Simulation summary

crystal; space group; case; functional; remark; result
TaCrMn; Imma, #74; -; DFT-r2SCAN; -; net spin moment 0.00 μB/atom
Si0.341C0.659:H glass (9 at.% H, 2.423 g/cc); -; -; r²SCAN+rVV10; "a learned potential made the glass; this method failed its lab check; its conductivities tend to be low"; κAF at 600 K 1.20 W/mK
Cu2MgO4; I4_1/amd, #141; -; DFT-r2SCAN; -; "electric field gradient (EFG) Vzz at copper nuclei -17.4 ×10²¹ V/m²; asymmetry parameter η of the Cu EFG tensor 0.14; absolute value of the nuclear quadrupole coupling constant of copper 92.7 MHz; maximum copper nuclear quadrupole resonance (NQR) frequency 46.5 MHz; electric field gradient (EFG) Vzz at magnesium nuclei -1.16 ×10²¹ V/m²; asymmetry parameter η of the Mg EFG tensor 0.00"
tetragonal CHN; I4mm, #107; P = 1 GPa; HSE06+BSE; -; "binding energy Eb of the lowest-energy direct exciton 4.113 eV; lowest optically allowed excitonic transition energy 5.325 eV; index of refraction n at a wavelength of 589 nm accounting for electron-hole attraction 1.662"
In6MoO12; R-3, #148; substitutional palladium on the indium site; r²SCAN, against HSE06's band edges; -; EA − EV 2.66 eV
Sr3Mn2GaO9; P-3m1; -; r²SCAN+U; -; "O 2p PDOS per atom integrated over occupied states 5.1; O 2p-band center vs. EF (occupied states) -2.23 eV"
Sr2AuN; R3m, #160; -; r²SCAN shifted to the HSE06 gap; -; "n(0) 2.99; optical dielectric constant 8.95; index of refraction n for 589 nm light 3.84; static electronic birefringence 0.066; birefringence Δn at 589 nm 0.603; direct absorption onset at α = 1 μm⁻¹ 1.33 eV"
KAuTe3; C2/c, #15; -; r²SCAN+rVV10 shifted to the HSE06 gap; -; "n(0) 3.45; optical dielectric constant 11.9; index of refraction n for 589 nm light 4.14; static electronic birefringence 1.531; birefringence Δn at 589 nm 1.824; direct absorption onset at α = 1 μm⁻¹ 1.32 eV"